Al1 Ru9 [P-6m2, No. 187] | GFN1-xTB (tight binding) | volume of the conventional unit cell 138.8 Å³ | number of formula units Z 1 | volume per atom 13.88 Å³
cubic perovskite CsHgF3 | r2SCAN+rVV10 | unit-cell volume (5 atoms) 94.65 Å³ | volume per atom 18.93 Å³
Bi1 C1 Na2 O7 P1 [P21/m, No. 11] | DFT (r2SCAN) | unit-cell volume (24 atoms) 342.0 Å³
S2 Se2 Sn1 V1 [P3m1, No. 156] | rev-vdW-DF2 | cell volume (6 atoms) 130.6 Å³
Au3 F4 Ir1 O1 [Cmme, No. 67] | r2SCAN+rVV10 | unit cell volume 567.7 Å³ | number of formula units Z 4 | volume per atom 15.77 Å³
Na1 Te1 [Pbam, No. 55] | DFT (r2SCAN) | unit cell volume 229.6 Å³ | number of atoms in the cell 8 | volume per atom 28.70 Å³
Au2O(SeO3)2 [Pba2] | r2SCAN+rVV10 | unit cell volume 313.7 Å³ | number of atoms in the cell 22
A15 Nb3Si [Pm-3n, No. 223] | AM05 | volume of the unit cell (8 atoms) 128.8 Å³ | volume per atom 16.10 Å³
Ba1 Cl2 I2 Sr1 [R3m, No. 160] | rev-vdW-DF2 | unit cell volume (hexagonal axes) 696.1 Å³ | number of formula units Z 3
Ag4 Sc1 [I4/m, No. 87] | DFT (r2SCAN) | unit cell volume (10 atoms) 177.5 Å³
O6 Ru1 Sr2 Ti1 [P4/mmm, No. 123] | DFT (r2SCAN) | unit-cell volume 121.0 Å³ | number of formula units Z 1
V1 W3 [Fm-3m, No. 225] | DFT (r2SCAN) | unit-cell volume (Z = 4) 244.4 Å³ | volume per atom 15.27 Å³
Au1 In2 [I4/mcm, No. 140] | hybrid DFT (HSE06) | conventional cell volume (12 atoms) 267.2 Å³ | volume per atom 22.26 Å³
As1 I1 Sr2 [R-3m, No. 166] | CHGNet 0.3.0+D3(BJ) (machine-learned potential) | conventional cell volume (hexagonal axes, Z = 3) 406.4 Å³
Be1 Pt3 Zr5 [P63/mcm, No. 193] | DFT (r2SCAN) | unit cell volume (Z = 2) 333.7 Å³
O6 Pb2 Ti1 Zr1 [Amm2, No. 38] | DFT-PBE | volume of the conventional unit cell 288.7 Å³ | number of atoms in the cell 20
In1 Pt1 Rh1 Zn1 [Pmmm, No. 47] | MS0 | cell volume V 60.70 Å³ | number of formula units Z 1 | volume per atom 15.17 Å³
Ga1 O3 Sc1 [R3c, No. 161] | vdW-DF-C09 | volume of the conventional unit cell (hexagonal axes, 30 atoms) 322.4 Å³ | volume per atom 10.75 Å³
Ge7 Sn1 [P3m1, No. 156] | DFT-PBEsol | volume of the unit cell (8 atoms) 194.5 Å³
Al1 Co2 Pb2 [P-3m1, No. 164] | DFT (r2SCAN) | unit cell volume 97.98 Å³ | number of atoms in the cell 5
Br1 Cl2 Na3 [P-6m2, No. 187] | PBEsol+D3 | cell volume (Z = 1) 138.7 Å³
Ca2 Mn1 O6 Ru1 [P21/c, No. 14] | r2SCAN+U | unit cell volume 222.2 Å³ | number of atoms in the cell 20
antiperovskite Lu3AlC [Pm-3m] | r2SCAN-L | cell volume V 105.2 Å³ | number of formula units Z 1
chalcopyrite CuGaS2 [I-42d] | PET-OMAD-S (machine-learned potential) | volume of the unit cell (Z = 4) 292.3 Å³
C4 Hf2 Nb1 Ta1 [P2/m, No. 10] | DFT-PBEsol | volume of the conventional unit cell 92.33 Å³ | number of atoms in the cell 8
Pb2SiO4 [I4/mmm] | DFT (r2SCAN) | unit-cell volume (Z = 2) 182.5 Å³
Hg2 Li1 Mg3 [P4/mmm, No. 123] | OFR2 | unit-cell volume 117.8 Å³ | number of formula units Z 1
Ga1 Ni2 Pt1 Sc4 [R-3m, No. 166] | r2SCAN+rVV10 | unit cell volume (hexagonal axes, Z = 3) 402.9 Å³
Ta1 Te2 [R3m, No. 160] | r2SCAN+rVV10 | unit cell volume (hexagonal axes, 9 atoms) 248.2 Å³
Ga2 Pd1 Tm1 [Cmcm, No. 63] | DFT (r2SCAN) | cell volume (16 atoms) 284.6 Å³ | volume per atom 17.79 Å³
Ge1 O4 Si1 [P21/c, No. 14] | PET-OMAD-S+D3(BJ) (machine-learned potential) | unit-cell volume 102.0 Å³ | number of formula units Z 2
C6H5ClN2 [P-1, No. 2] | r2SCAN+D4 | unit cell volume (28 atoms) 319.7 Å³